DFT results

r2SCAN meta-GGA gives the 193Ir Mössbauer spectrum of Sr2Ir4GeAs3 in P-4m2 a mean isomer shift δ with respect to metallic iridium of -0.41 mm/s.

r2SCAN meta-GGA predicts that the 193Ir Mössbauer effect in Sn2IrCoTa2 in Pm has a mean isomer shift δ with respect to metallic iridium of 1.28 mm/s.

r2SCAN meta-GGA gives the 193Ir Mössbauer effect in Ir4MnSc3 in P4/mmm a mean isomer shift δ with respect to metallic iridium of 0.79 mm/s.

r2SCAN meta-GGA predicts that the 193Ir Mössbauer effect in GaIr6Sc5 in Immm has a mean isomer shift δ with respect to metallic iridium of 0.59 mm/s.

r2SCAN meta-GGA predicts that the 193Ir Mössbauer effect in Ir3Li in Imm2 has a mean isomer shift δ with respect to metallic iridium of 0.72 mm/s.

r2SCAN meta-GGA gives the 193Ir Mössbauer effect in Ir3Rh3Mg2B4 in Pm a mean isomer shift δ with respect to metallic iridium of -0.26 mm/s.

r2SCAN meta-GGA predicts that the 193Ir Mössbauer spectrum of SrLa2Ir9 in R-3m has a mean isomer shift δ with respect to metallic iridium of 0.97 mm/s.